Calculations on rhombohedral Fe-I boracite (Fe3B7O13I) with r2SCAN+U yield a volume of the conventional unit cell (hexagonal axes) of 1384 Å³ and a number of atoms in the cell of 144.

Calculations on In4PAs2Sb (Pmm2) with PET-MAD-S 1.6 (machine-learned potential) yield a volume of the conventional unit cell of 233.4 Å³, a number of atoms in the cell of 8 and a volume per atom of 29.18 Å³.